r2SCAN run on tantalum niobium arsenide (TaNb₂As) (I-4) finished: states at the Fermi level per eV per atom of its element (Ta 5d) = 0.54, states at the Fermi level per eV per atom of its element (Nb 4d) = 0.71, states at the Fermi level per eV per atom of its element (As 4s) = 0.006, states at the Fermi level per eV per atom of its element (As 4p) = 0.064
LDA run on scheelite SrWO₄ finished: volume = 13.8 Å³ per atom
r2SCAN run on titanium aluminum carbide (Ti₄AlC₂) (Cmcm) finished: shear modulus = 116 GPa, Young's modulus = 283 GPa, Poisson ratio = 0.22, density = 4.36 g/cm³, hydrostatic bulk modulus = 169 GPa, universal anisotropy index = 0.33
r2SCAN run on YScMgZn intermetallic (P4mm) finished: shear modulus = 32.2 GPa, Young's modulus = 81.3 GPa, Poisson ratio = 0.26, density = 4.04 g/cm³, hydrostatic bulk modulus = 56.5 GPa, universal anisotropy index = 2.0
HSE06+SOC run on YSc2N3 (P-3m1) finished: undoped Seebeck coefficient with scattering by density of states (600 K) = -372 μV/K, undoped Seebeck coefficient with scattering by density of states (900 K) = -305 μV/K
v2-sregTM run on In5PAsSb3 (R3m) finished: density of states within about 0.2 eV of the Fermi level = 0.042 states/eV per atom
r2SCAN run on cesium silver lead fluoride (Cs₂AgPbF₆) (Fm-3m) finished: plasma frequency = 2.26 eV, rms Fermi velocity = 4.94 ×10⁵ m/s, resistivity times mean free path = 47.4 ×10⁻¹⁶ Ω m²
a hydrogen-like model (on r2SCAN+rVV10's band mass) run on Be1 Ge1 Sb2 (I-42d), K interstitial defect (remark: a hydrogen-like estimate) finished: defect's donor level, below the conduction-band bottom = 0.02 eV, defect's deepest level, from the nearer band edge = 0.02 eV
r2SCAN+rVV10 run on Au(001) deposited on WSi₂(001) (molybdenum disilicide type) finished: work of separation = 2.86 J/m², work of adhesion (at most twice the metal's surface energy) = 2.79 J/m², contact angle = 0 degrees, spacing = 1.91 Å
r2SCAN+U run on nickel niobium oxide (NiNb₂O₆) (P-1) finished: bulk modulus = 97 GPa
HSE06 run on Ba1 O7 Si2 Zn2 (Cmcm), Ba 3d5/2 XPS peak finished: binding energy from the valence band top = 773.60 eV
HSE06 run on Li2ZnGeS4 (I-42m) finished: formation energy = -0.98 eV per atom
r2SCAN run on Zr₃TaNi₂ intermetallic (Fmm2) finished: elastic constant (C11) = 204 GPa, elastic constant (C12) = 111 GPa, elastic constant (C13) = 100 GPa, elastic constant (C22) = 185 GPa, elastic constant (C23) = 161 GPa, elastic constant (C33) = 189 GPa
PBEsol run on InTaS2 (P-6m2) finished: formation energy = -0.95 eV per atom
r2SCAN+rVV10 run on As1 O1 Y1 Zn1 (R-3m) finished: density = 5.92 g/cm³, cohesive energy = 5.04 eV/atom
r2SCAN run on ZrTiPt (P4/nmm) (remark: without LO-TO splitting) finished: highest zone-center phonon frequency = 302 cm⁻¹